Computed values

Formula  Symmetry  Method  Result
PTe<sub>2</sub>Y<sub>3</sub>  P-3m1  MACE-MPA-0 (machine-learned potential)  unit cell volume 161.6 Å³; number of formula units Z 1; volume per atom 26.93 Å³
Ag<sub>2</sub>AlGaZr<sub>2</sub>  P-6m2  PBEsol  conventional cell volume 107.7 Å³; number of formula units Z 1; volume per atom 17.94 Å³
HfRuRhGa  F-43m  PBEsol  unit-cell volume (Z = 4) 238.9 Å³
Co<sub>5</sub>Cr  P4/mmm  MACE-MPA-0 (machine-learned potential)  unit cell volume 64.98 Å³; number of atoms in the cell 6